DFT results

Ti3Ir (space group Immm, No. 71) / DFT-PBEsol / density of states within about 0.2 eV of the Fermi level: 1.044 states/eV per atom / mean Fermi velocity: 2.814 10⁵ m/s / shear modulus (Hill average): 82.14 GPa / Young's modulus (Hill average): 212.9 GPa / Poisson's ratio (Hill average): 0.296 / longitudinal speed of sound in a polycrystal: 5.552 km/s
CuAuAg4 (space group C2/m, No. 12) / HISS / density of states within about 0.2 eV of the Fermi level: 0.214 states/eV per atom
Cu3AsTe4 (space group I-42m, No. 121) / DFT-PBEsol / density of states within about 0.2 eV of the Fermi level: 0.377 states/eV per atom
La3Pt2AuIn3 (space group P-62m) / HSEsol / density of states within about 0.2 eV of the Fermi level: 0.513 states/eV per atom
WMoRu2 (space group Pmmm, No. 47), on the lattice of WMoPt2 / revTPSS / density of states within about 0.2 eV of the Fermi level: 1.205 states/eV per atom / mean Fermi velocity: 4.335 10⁵ m/s
LaAuAs (space group P63/mmc, No. 194) / HISS / density of states within about 0.2 eV of the Fermi level: 0.535 states/eV per atom / shear modulus (Hill average): 52.04 GPa / Young's modulus (Hill average): 131.8 GPa / elastic constant C11: 190.0 GPa / elastic constant C12: 82.55 GPa / elastic constant C13: 52.05 GPa
orthorhombic RuB2 / MS-B86bl / density of states within about 0.2 eV of the Fermi level: 0.197 states/eV per atom
SrAu4CuGa2 (space group R-3m, No. 166), (10-10) surface, 3.8 Å film / DFT-PBEsol / density of states within about 0.2 eV of the Fermi level: 0.319 states/eV per atom